{"compound": "cubic barium yttrium niobium oxide (Ba4YNb3O12)", "space_group": "Im-3m, no. 229", "method": "HSE06 hybrid DFT", "sizes of the largest moments within atomic spheres (Nb) [μB]": 0.30}
{"compound": "triclinic C14H13Cl2NO2S", "space_group": "P-1, no. 2", "method": "r2SCAN + SOC", "valence spin splitting [meV]": 0.00, "valence spin splitting coefficient α [eV Å]": 0.00, "conduction spin splitting [meV]": 0.00, "conduction spin splitting coefficient α [eV Å]": 0.00}
{"compound": "Hf2SbAs", "space_group": "R3m", "method": "r2SCAN meta-GGA", "electrons per atom (filled shells, As 4s)": 1.4, "band centre from the Fermi level (filled shells, As 4s) [eV]": -12.57, "electrons per atom (filled shells, As 4p)": 3.7, "band centre from the Fermi level (filled shells, As 4p) [eV]": -4.61}
{"compound": "cubic CeO2", "system": "uniaxial ε_[001] = +1.5%, ε⊥ = 0", "method": "revTPSS", "energy relative to the unstrained cell [meV/atom]": 2.907, "uniaxial stress, positive in tension [GPa]": 5.040}
{"compound": "tetragonal tantalum manganese nitride (Ta3Mn3N)", "space_group": "I41md, no. 109", "method": "r2SCAN meta-GGA", "mean Bader basin volume (Ta) [Å³]": 15.3, "mean Bader basin volume (Mn) [Å³]": 13.4, "mean Bader basin volume (N) [Å³]": 9.9}
{"compound": "triclinic Li6Zn3(BO3)4", "space_group": "P-1, no. 2", "method": "r2SCAN shifted to the HSE06 gap", "refractive index at 589 nm (at 37° from b)": 1.59, "refractive index at 589 nm (at 9° from a)": 1.65, "refractive index at 589 nm (at 14° from c)": 1.66}
{"compound": "Mg5CdS6", "space_group": "C2/m", "system": "electrons", "method": "HSE06 + SOC", "highest power factor over relaxation time (300 K) [×10¹⁰ W/(m K² s)]": 7.6, "highest power factor over relaxation time (600 K) [×10¹⁰ W/(m K² s)]": 21, "highest power factor over relaxation time (900 K) [×10¹⁰ W/(m K² s)]": 35}
{"compound": "orthorhombic YBO3", "space_group": "Cmcm, no. 63", "method": "r2SCAN meta-GGA", "mean linear thermal expansion at 300 K [ppm/K]": 6.7, "mean linear thermal expansion from 300 to 1000 K [ppm/K]": 8.3, "fully quasi harmonic thermal expansion at 300 K [ppm/K]": 6.9, "mean Gruneisen parameter at 300 K": 1.42, "thermal pressure at 300 K [MPa/K]": 3.4, "zero point swelling [% of volume]": 0.82}
{"compound": "monoclinic potassium titanium oxide (K2Ti2O5)", "space_group": "C2/m, no. 12", "system": "(010) facet, thickness t = 5.7 Å", "method": "DFT (PBEsol)", "surface ionization energy [eV]": 5.43}
{"compound": "trigonal mercury nickel iodide (HgNi2I6)", "space_group": "P-31m, no. 162", "method": "r2SCAN+U+rVV10 shifted to the HSE06 gap", "refractive index at 589 nm (across c)": 2.75, "refractive index at 589 nm (along c)": 2.61}
{"compound": "tetragonal hafnium thorium bromide (HfThBr8)", "space_group": "I-4m2, no. 119", "method": "CAM-B3LYP+SOC", "lowest optical phonon at the zone centre (negative if imaginary) [cm⁻¹]": 20.23}
{"compound": "triclinic sodium palladium chromium oxide (Na2PdCr2O8)", "space_group": "P-1, no. 2", "method": "r2SCAN shifted to the HSE06 gap", "refractive index at long wavelengths": 2.17, "electronic permittivity": 4.71, "refractive index at 589 nm": 2.32, "birefringence at long wavelengths": 0.336, "birefringence at 589 nm": 0.471, "onset of direct absorption at 1 per μm [eV]": 2.73}
{"compound": "TiCoB3", "space_group": "Cmcm", "method": "PET-OMat-S (machine-learned potential)", "bulk modulus [GPa]": 263}
{"compound": "La2GaN3", "space_group": "C2/c", "system": "La on Ga's site, in equilibrium with the phases into which the crystal would decompose", "method": "r2SCAN with HSE06 band edges", "formation energy with Fermi level at valence band top (charge +2) [eV]": 1.79, "formation energy with Fermi level at valence band top (charge +1) [eV]": 2.08, "formation energy with Fermi level at valence band top (charge 0) [eV]": 2.85, "formation energy with Fermi level at valence band top (charge -1) [eV]": 5.62, "formation energy with Fermi level at valence band top (charge -2) [eV]": 7.96}
{"compound": "trigonal cesium potassium cadmium antimonide (CsKCd2Sb2)", "space_group": "P-3m1, no. 164", "method": "r2SCAN+rVV10 shifted to the HSE06 gap", "theoretical onset above band gap [eV]": 0.01, "onset of direct absorption at 10 per μm [eV]": 1.15, "direct absorption at 589 nm [per μm]": 11, "efficiency of an ideal solar cell 0.5 μm thick by direct absorption [%]": 25.5}
{"compound": "orthorhombic Zr5Cu6 intermetallic", "space_group": "Cmmm, no. 65", "method": "r2SCAN meta-GGA", "formation energy [eV per atom]": -0.12}
{"compound": "F-43m ZnS(110) on Pbcn CaNb2O6(010)", "method": "r2SCAN+rVV10 with HSE06 band edges", "valence offset (film less substrate) [eV]": 2.35, "conduction offset (film less substrate) [eV]": 0.47}
{"compound": "Sc4C2BiSb", "space_group": "P-6m2", "system": "121Sb Mössbauer spectrum", "method": "r2SCAN meta-GGA", "isomer shift against InSb (Sb) [mm/s]": -0.55, "quadrupole coupling (Sb) [mm/s]": 14.87, "field gradient Vzz (Sb) [×10²¹ V/m²]": -33.9, "field gradient's asymmetry (Sb)": 0.00}
{"compound": "rhombohedral gallium tin bromide (Ga2SnBr6)", "space_group": "R3, no. 146", "method": "r2SCAN+rVV10", "distance to the next valence band [eV]": 1.04}
{"compound": "orthorhombic ZnGeP2", "space_group": "Pmn21, no. 31", "method": "r2SCAN meta-GGA", "onset of strong absorption (10 per μm) [eV]": 1.898, "reflectance at 589 nm [%]": 36.66, "refractive index at 589 nm": 3.981, "extinction coefficient at 589 nm": 0.573, "refractive index at 193 nm": 1.652, "extinction coefficient at 193 nm": 2.684, "experimental value": "ZnGeP2 (I-42d): refractive index 3.14 (at 2300 nm)"}
{"compound": "InGa3Sb4", "space_group": "R3m", "method": "r2SCAN meta-GGA", "lowest optical phonon at the zone centre (negative if imaginary) [cm⁻¹]": 32.94}
{"compound": "cubic Pd3Al7 intermetallic", "space_group": "Im-3m, no. 229", "method": "r2SCAN meta-GGA", "mean Bader basin volume (Pd) [Å³]": 31.1, "mean Bader basin volume (Al) [Å³]": 10.4}
{"compound": "tetragonal calcium iron iridium silicide (CaFeIrSi2)", "space_group": "I-4m2, no. 119", "method": "r2SCAN meta-GGA", "shear modulus [GPa]": 69.5, "Young's modulus [GPa]": 175, "Poisson ratio": 0.26, "density [g/cm³]": 7.04, "hydrostatic bulk modulus [GPa]": 123, "universal anisotropy index": 0.32}
{"compound": "trigonal titanium chromium cobalt silicide (Ti3CrCo6Si2)", "space_group": "P3m1, no. 156", "system": "(10-11) facet", "method": "r2SCAN meta-GGA", "surface energy [J/m²]": 2.49}
{"compound": "tetragonal ZrTiV4 intermetallic", "space_group": "I-4m2, no. 119", "method": "r2SCAN meta-GGA", "plasma frequency [eV]": 2.67, "rms Fermi velocity [×10⁵ m/s]": 1.62, "resistivity times mean free path [×10⁻¹⁶ Ω m²]": 12.1, "lowest plasma frequency [eV]": 2.57, "highest plasma frequency [eV]": 2.71, "resistivity times mean free path along best axis [×10⁻¹⁶ Ω m²]": 11.6}
{"compound": "zinc blende GeSi", "system": "hole self-trapping", "method": "r2SCAN meta-GGA", "remark": "no self-trapped carrier was found", "trapping energy [eV]": 0.00}
{"compound": "monoclinic Sr4TeSe3", "space_group": "P2/c, no. 13", "system": "calculated at 300 K", "method": "r2SCAN+rVV10", "frequency below which heat is carried in 100 nm grains (50%) [cm-1]": 63, "frequency below which heat is carried in 100 nm grains (90%) [cm-1]": 107}
{"compound": "NiSb(10-10)/SrO(100) stack", "method": "r2SCAN+rVV10 with HSE06 band edges", "remark": "this method failed a lab check: a barrier's change between two metals on one substrate", "electron barrier [eV]": 3.55, "hole barrier [eV]": 1.22}
{"compound": "rhombohedral calcium tin selenide (CaSn4Se5)", "space_group": "R-3m, no. 166", "method": "r2SCAN meta-GGA", "volume [Å³ per atom]": 27.4}
{"compound": "titanite-type CaGe2O5", "space_group": "C2/c, no. 15", "system": "uniaxial strain ∥ [010]: -1%", "method": "r2SCAN meta-GGA", "theoretical smallest direct gap [eV]": 3.540}
{"compound": "trigonal magnesium cadmium boride (MgCdB)", "space_group": "P-3m1, no. 164", "method": "r2SCAN meta-GGA", "formation energy [eV per atom]": -0.10}
{"compound": "BaMo0.2Zr0.8(PO4)2", "space_group": "C2/m", "system": "random alloy", "method": "r2SCAN+U", "mean sizes of spin moments in atomic spheres (Mo) [μB]": 1.11}